V<sub>6</sub>O<sub>7</sub>F<sub>5</sub> in Pm, No. 6 was studied in r2SCAN+U, where its magnetisation equals 0.66 T and its spin polarisation at Fermi level equals 100 %.
LaCrSbO<sub>6</sub> in Cc, No. 9 (at T = 600 K) was studied in r2SCAN+U, where its lattice thermal conductivity within one 100 nm grain (a) equals 2.4 W/(m K), its lattice thermal conductivity within one 100 nm grain (b) equals 2.3 W/(m K) and its lattice thermal conductivity within one 100 nm grain (c) equals 1.8 W/(m K).